DFT results

VCr₇N₈ [P3m1] by SevenNet-0 (machine-learned potential) (remark: doubtful) → cell volume V (Z = 1) 134.4 Å³
Ca₄Fe₂NiC₅ [C2/m] by GGA-PBE → cell volume V 384.7 Å³, number of atoms in the cell 24
Li₂GeSTe₂ [P3m1] by HSE → cell volume V 128.3 Å³, number of atoms in the cell 6
LaC₆O [P3̄m1] by r²SCAN → cell volume V (16 atoms) 177.1 Å³
MgZn₄SeTe₄ [R3m] by r²SCAN → cell volume V (hexagonal axes) 850.6 Å³, number of formula units Z 3, volume per atom 28.35 Å³
La3SbTe3 [R3c] by GGA-PBEsol → cell volume V (hexagonal axes, Z = 6) 1298 Å³, volume per atom 30.90 Å³
ScMo5 [P4/mmm] by r²SCAN → cell volume V 98.55 Å³, number of formula units Z 1
Zr2IrRu3 [R-3m] by GGA-PBEsol → cell volume V (hexagonal axes, Z = 3) 290.3 Å³
Zn4STe3 [P3m1] by Stillinger-Weber (force field) → cell volume V 209.1 Å³, number of formula units Z 1
HgSiF₆ [R3̄] by AM05 → cell volume V (hexagonal axes) 291.9 Å³, number of atoms in the cell 24
W₂VSi₆ [C222] by PET-OMat-S (machine-learned potential) → cell volume V (Z = 2) 240.4 Å³
BaCO₃ [R3m] by r2SCAN+rVV10 (remark: doubtful: it relaxed to a cell whose proportions differ from the given one's by over 8%) → cell volume V (hexagonal axes) 214.9 Å³, number of formula units Z 3
MnCuP [Pnma] by r²SCAN → cell volume V 161.4 Å³, number of formula units Z 4
cubic BAs [F-43m] by r2SCAN+D3(BJ)-ATM → cell volume V 108.5 Å³, number of atoms in the cell 8
W₄CoSi₂ [Cmmm] by r²SCAN → cell volume V 190.7 Å³, number of atoms in the cell 14, volume per atom 13.62 Å³
Fe₇Ge₄ [P6̄m2] by GGA-PBE → cell volume V 142.2 Å³, number of atoms in the cell 11
Li2SnN2 [P-3m1] by GGA-PBE → cell volume V 51.47 Å³, number of atoms in the cell 5
IrCu2Al [F-43m] by r²SCAN → cell volume V 204.0 Å³, number of formula units Z 4
FeSi-type RuSi [P213] by r²SCAN → cell volume V 104.2 Å³, number of formula units Z 4, volume per atom 13.02 Å³
quartz (SiO₂) [P3₁21] by GGA-PBEsol → cell volume V 116.1 Å³, number of atoms in the cell 9
BaYAgSe₃ [Cmcm] by WC → cell volume V 628.0 Å³, number of formula units Z 4, volume per atom 26.17 Å³
NaLiCdO2 [P3m1] by GGA-PBEsol → cell volume V (5 atoms) 61.78 Å³
Ti₆NiZn [Pm3̄] by PET-OMat-S (machine-learned potential) → cell volume V 124.8 Å³, number of formula units Z 1
Pb2TiBiSe6 [R-3] by r²SCAN → cell volume V (hexagonal axes) 857.3 Å³, number of atoms in the cell 30
AcIr [Pnma] by r²SCAN → cell volume V 211.1 Å³, number of atoms in the cell 8, volume per atom 26.39 Å³
BaPd₃Ga₂ [Imma] by r²SCAN → cell volume V 460.8 Å³, number of formula units Z 4
BaCaAu₂P₂ [P3̄m1] by r²SCAN → cell volume V 138.8 Å³, number of formula units Z 1, volume per atom 23.13 Å³
Ba₂PtAl₂ [R3̄m] by HSE12 → cell volume V (hexagonal axes) 506.0 Å³, number of atoms in the cell 15
RbCuZnS₂ [I4̄m2] by r2SCAN+rVV10 → cell volume V (10 atoms) 204.9 Å³
MgTiN₂ [Pnma] by r²SCAN → cell volume V (16 atoms) 183.0 Å³
NiRhCu₃ [Imm2] by GGA-PBEsol → cell volume V (Z = 2) 116.4 Å³
Ti3Cr2Ge3 [P63/mcm] by r2SCAN+rVV10 → cell volume V 238.9 Å³, number of formula units Z 2, volume per atom 14.93 Å³